Simulation summary

We ran r2SCAN+rVV10 on PtF$_{4}$(100) (Fdd2)/SnSb$_{2}$Te$_{4}$(0001) (R-3m) and found that its ideal work of separation (W$_{sep}$) is 0.73 J/m², its shortest interatomic distance across the interface is 2.61 Å and its interfacial dipole energy is 4.59 eV.
We ran r2SCAN+rVV10 on Al(110) (Fm-3m)/Te$_{2}$SO$_{7}$(110) (Pmn2$_{1}$), fit 3 (remark: this method failed a lab check: work of separation) and found that its ideal work of separation (W$_{sep}$) is 1.93 J/m².
When Co(110) (Fm-3m)/Rb$_{2}$TeCl$_{6}$(100) (Fm-3m), fit 3 is calculated with r2SCAN+rVV10 (remark: this method failed a lab check: work of separation), the ideal work of separation (W$_{sep}$) is 0.467 J/m².
We ran r2SCAN+rVV10 on C(100) (Fd-3m)/ZrO$_{2}$(001) (P4$_{2}$/nmc) and found that its ideal work of separation (W$_{sep}$) is 2.91 J/m², its shortest interatomic distance across the interface is 1.42 Å and its interfacial dipole energy is 1.27 eV.
When NbSb$_{2}$(20-1) (C2/m)/Gd$_{2}$O$_{3}$(110) (Ia-3) is calculated with r2SCAN+rVV10 (remark: this method failed a lab check: work of separation), the ideal work of separation (W$_{sep}$) is 0.77 J/m².
When Ti$_{9}$Se$_{2}$(010) (Pbam)/TiP$_{2}$S$_{6}$(110) (Fdd2) is calculated with r2SCAN+rVV10 (remark: this method failed a lab check: work of separation), the ideal work of separation (W$_{sep}$) is 1.97 J/m².
We ran r2SCAN+rVV10 on TmTl(110) (Pm-3m)/TaN(100) (Fm-3m), fit 2 and found that its ideal work of separation (W$_{sep}$) is 2.04 J/m², its shortest interatomic distance across the interface is 2.27 Å and its contact potential across the interface is 0.737 eV.
We ran r2SCAN+rVV10 on CdP$_{2}$(100) (Pna2$_{1}$)/AlInN$_{2}$(010) (Pmc2$_{1}$) [wurtzite (10-10)] and found that its ideal work of separation (W$_{sep}$) is 1.66 J/m², its shortest interatomic distance across the interface is 2.20 Å and its interfacial dipole energy is -0.33 eV.
When Pnnm NiSb2(010) on I4/mmm Na2HgO2(001) is calculated with r2SCAN+rVV10 (remark: this method failed a lab check: work of separation), the ideal work of separation (W$_{sep}$) is 0.282 J/m².
When the Na(110)–N-terminated TaN(10−12) (tungsten carbide structure) interface is calculated with r2SCAN+rVV10, the separation work is 1.55 J/m², the work of adhesion (capped at twice the metal surface energy) is 0.53 J/m², the contact angle θ is 0 degrees and the interfacial spacing d is 1.24 Å.
When YSi$_{2}$(10-11) (P6/mmm)/Nb$_{2}$O$_{5}$(100) (C2/c) is calculated with r2SCAN+rVV10 (remark: this method failed a lab check: work of separation), the ideal work of separation (W$_{sep}$) is 1.07 J/m².
When I4mm Pb2ZrTiO6(100) [perovskite (110)] on Pnma Bi2S3(100) is calculated with r2SCAN+rVV10, the ideal work of separation (W$_{sep}$) is 0.40 J/m² and the shortest interatomic distance across the interface is 2.34 Å.
When Pm-3m YMg(110) on P21/m Bi2In4S9(100) is calculated with r2SCAN+rVV10 (remark: this method failed a lab check: work of separation), the ideal work of separation (W$_{sep}$) is 2.50 J/m².
We ran r2SCAN+rVV10 on WSe$_{2}$(0001) (P6$_{3}$/mmc)/PbTiO$_{3}$(100) (P4mm) and found that its ideal work of separation (W$_{sep}$) is 0.491 J/m², its shortest interatomic distance across the interface is 2.97 Å and its interfacial dipole energy is -0.201 eV.
When Ag$_{2}$GeO$_{3}$(001) (P2$_{1}$2$_{1}$2$_{1}$)/RuSi(110) (P2$_{1}$3) is calculated with r2SCAN+rVV10, the ideal work of separation (W$_{sep}$) is 2.83 J/m² and the shortest interatomic distance across the interface is 1.68 Å.
When AlAs(110) (F-43m)/GaSe(0001) (P6$_{3}$/mmc) is calculated with r2SCAN+rVV10, the ideal work of separation (W$_{sep}$) is 0.19 J/m², the shortest interatomic distance across the interface is 3.57 Å and the interfacial dipole energy is 0.02 eV.
When C(0001) (P6$_{3}$/mmc)/WTe$_{2}$(001) (Pmn2$_{1}$) is calculated with r2SCAN+rVV10, the ideal work of separation (W$_{sep}$) is 0.317 J/m², the shortest interatomic distance across the interface is 3.53 Å and the contact potential across the interface is -0.330 eV.
We ran r2SCAN+rVV10 on Ti$_{6}$Ge$_{5}$(010) (Ibam)/AlN(10-10) (P6$_{3}$mc) (remark: this method failed a lab check: work of separation) and found that its ideal work of separation (W$_{sep}$) is 1.85 J/m².
We ran r2SCAN+rVV10 on Pd$_{20}$Te$_{7}$(10-11) (R-3)/Au(111) (Fm-3m) and found that its ideal work of separation (W$_{sep}$) is 2.24 J/m², its shortest interatomic distance across the interface is 2.65 Å and its contact potential across the interface is -0.458 eV.
We ran r2SCAN+rVV10 on LaPd$_{3}$(100) (Pm-3m)/TiGa$_{3}$(001) (I4/mmm) and found that its ideal work of separation (W$_{sep}$) is 3.71 J/m², its shortest interatomic distance across the interface is 2.50 Å and its contact potential across the interface is 0.10 eV.
When Cu$_{2}$GeTe$_{3}$(010) (Imm2)/TiO$_{2}$(110) (P4$_{2}$/mnm) is calculated with r2SCAN+rVV10 (remark: this method failed a lab check: work of separation), the ideal work of separation (W$_{sep}$) is 0.277 J/m².
When LiF(100) (Fm-3m)/InGaN$_{2}$(100) (Pmc2$_{1}$) [wurtzite (11-20)] is calculated with r2SCAN+rVV10, the ideal work of separation (W$_{sep}$) is 0.501 J/m², the shortest interatomic distance across the interface is 2.15 Å and the interfacial dipole energy is -0.289 eV.
When Ni$_{3}$N(10-11) (P6$_{3}$22)/TaO$_{2}$(110) (P4$_{2}$/mnm) is calculated with r2SCAN+rVV10, the ideal work of separation (W$_{sep}$) is 2.28 J/m², the shortest interatomic distance across the interface is 1.90 Å and the contact potential across the interface is 0.987 eV.
We ran r2SCAN+rVV10 on Zr$_{2}$Ni(110) (I4/mcm)/Ac(111) (Fm-3m) and found that its ideal work of separation (W$_{sep}$) is 2.26 J/m², its shortest interatomic distance across the interface is 2.77 Å and its contact potential across the interface is 0.45 eV.